Simulation summary

| formula | symmetry | theory | unit cell volume (80 atoms) [Å³] |
|---|---|---|---|
| C₆H₁₀Cl₂N₂ | #15 | r2SCAN+rVV10 | 807.2 |